{"compound": "BaYPd2Al4", "space_group": "Amm2", "method": "r2SCAN meta-GGA", "mass density [g/cm^3]": 5.197, "average nearest-neighbor distance ⟨dNN⟩ [Å]": 2.663, "lattice parameter a [Å]": 7.335, "b-axis lattice constant [Å]": 4.220, "unit-cell parameter c [Å]": 11.29, "average distance from the Y site to its first coordination shell [Å]": 3.028}
{"compound": "gamma''-NbNi3", "method": "r2SCAN meta-GGA", "mass density [g/cm^3]": 9.26, "energy above the lowest-energy combination of other phases [meV atom⁻¹]": 7, "atomization energy per atom [eV per atom]": 5.37, "total density of states (TDOS) at EF [per eV per atom]": 0.38}
{"compound": "IGTO glass (Sn:Ga:In = 53:37:10)", "method": "r²SCAN+rVV10", "remark": "a learned potential made the glass", "ρ [g/cm^3]": 6.276, "Young's modulus E [GPa]": 130.138, "mean cation coordination number": 5.470, "mean bond distance [Å]": 2.025, "formation energy per atom [eV per atom]": -1.842}
{"compound": "Sc3Co2Sn7", "space_group": "Cmmm", "method": "r2SCAN meta-GGA", "mass density [g/cm^3]": 6.91}
{"compound": "Ba3WN4", "space_group": "Pbca", "method": "r2SCAN meta-GGA", "mass density [g/cm^3]": 6.24, "energy above the lowest-energy combination of other phases [meV atom⁻¹]": -193, "atomization energy per atom [eV per atom]": 5.29}
{"compound": "Zn4Fe19O32", "space_group": "Cm", "method": "r²SCAN+U", "mass density [g/cm^3]": 5.07, "energy above the lowest-energy combination of other phases [meV atom⁻¹]": 42}
{"compound": "Fe5B2Bi", "space_group": "I4/mcm", "method": "r2SCAN meta-GGA", "mass density [g/cm^3]": 8.53, "energy above the lowest-energy combination of other phases [meV atom⁻¹]": 277, "atomization energy per atom [eV per atom]": 4.65, "total density of states (TDOS) at EF [per eV per atom]": 0.50}
{"compound": "Au2In4Sb", "space_group": "I4mm", "method": "r2SCAN meta-GGA", "mass density [g/cm^3]": 9.884, "average nearest-neighbor distance ⟨dNN⟩ [Å]": 3.026, "lattice parameter a [Å]": 3.293, "unit-cell parameter c [Å]": 30.21, "mean Sb-site bond distance (CN = 13) [Å]": 3.331}